First-principles data

Crystal, Space group, Case, Functional, Remark, Result
CdZnTe2, Pna21, uniaxial strain ε = -2.4% along [001], DFT-r2SCAN, -, longest Cd bond length in the first coordination shell 2.835 Å; average strain perpendicular to the loading direction 0.635 %
Cs2PoOF4, Cmcm, -, DFT-r2SCAN, -, mean atomic volume 22.8 Å^3/atom
FeSnF6, P-1, 300 K, r²SCAN+U, -, median MFP of heat-carrying phonons 11 nm; thermal-conductivity-weighted median phonon group velocity 2.6 km/s; κ-weighted median phonon relaxation time 4.2 ps
CsHSi2O5, Pnma, conduction-band electrons, HSE06 + spin-orbit coupling, -, Seebeck coefficient S at T = 900 K and doping concentration 1e+18 cm⁻³ -547 μV/K; Seebeck coefficient S at T = 900 K and doping concentration 1e+19 cm⁻³ -351 μV/K; Seebeck coefficient S at T = 900 K and doping concentration 1e+20 cm⁻³ -167 μV/K
CsAc2AgS4, Cmcm, -, r²SCAN+rVV10, -, formation enthalpy -1.94 eV per atom
Rb2PtC2, P-3m1, -, DFT-r2SCAN, -, elastic stiffness C11 39.4 GPa; elastic stiffness C12 19.3 GPa; elastic stiffness C13 8.9 GPa; elastic stiffness C33 319 GPa; elastic stiffness C44 5.3 GPa; elastic stiffness C14 -2.9 GPa
Ca3Ir4Si4, I-43m, "neutral Si vacancy, Si-rich", DFT-r2SCAN, -, formation energy before geometry optimization 4.20 eV; ΔM_net 0.0 μ_B
Y2O2Se (yttrium oxyselenide), P63/mmc, -, r²SCAN+rVV10, -, mean atomic volume 17.2 Å^3/atom
CaZnF5, C2/c, -, DFT-PBEsol, -, lowest zone-center optical phonon frequency (negative if imaginary) 34.49 cm^-1
Sr2AlRuO6, Fm-3m, -, r²SCAN and HSE06, -, vibrational frequency with the highest IR intensity 331 cm^-1; band strength A of the most intense IR absorption 7016 km/mol; combined IR intensity of all vibrational modes 12595 km/mol; largest ω_LO among the polar modes 788 cm^-1
LaZrNi10, Pmmm, -, DFT-r2SCAN, -, La-5d N(E_F) per eV per La atom 0.27; La-4f N(E_F) per eV per La atom 0.050; Zr-4d N(E_F) per eV per Zr atom 0.46; Ni-3d N(E_F) per eV per Ni atom 0.66
Ti3P, I-4, -, DFT-r2SCAN, -, reflectivity at 450 nm 49 %; reflectivity at 550 nm 55 %; reflectivity at 633 nm 56 %; reflectivity at 650 nm 57 %
ScMoF6, Fm-3m, -, r²SCAN+U, -, incompressibility 101 GPa
amorphous 47.2ZnO·28.7MgO·21.5HfO2·2.6In2O3, -, -, r²SCAN+rVV10, a learned potential made the glass; this method failed its lab check; its conductivities tend to be low, κ_AF at room temperature 0.789 W/m·K; thermal diffusivity α at room temperature 0.299 mm²/s
P6/mmm TiB2(10-11) on R-3m CdCN2(01-12), -, -, r²SCAN+rVV10, this method failed a lab check: work of separation, separation work 1.52 J m⁻²
Nb5Mo3, P4/mmm, -, DFT-r2SCAN, -, unit-cell parameter a 3.232 Å; unit-cell parameter c 13.02 Å; ρ 9.185 g/cm3; mean distance to the closest neighbouring atom 2.775 Å; shortest interatomic distance 2.765 Å